Calculated properties

Calculations on Sc3Co6Si2 (space group No. 229) with r2SCAN yield a Sc 3d contribution to N(EF) in states per eV per Sc atom of 0.44, a Co 3d contribution to N(EF) in states per eV per Co atom of 0.58 and a Si 3p contribution to N(EF) in states per eV per Si atom of 0.36.
With r2SCAN, we obtain for Ba2AgZn3 (space group Cm) a Ba 5d contribution to N(EF) in states per eV per Ba atom of 1.19, an Ag 4d contribution to N(EF) in states per eV per Ag atom of 0.040 and a Zn 3d contribution to N(EF) in states per eV per Zn atom of 0.007.